DFT results

[r2SCAN meta-GGA] Ba5Sr3Au4 [Cm]: average nearest-neighbor distance around Ba (CN = 3) = 3.236 angstrom, average nearest-neighbor distance around Sr (CN = 3) = 3.168 angstrom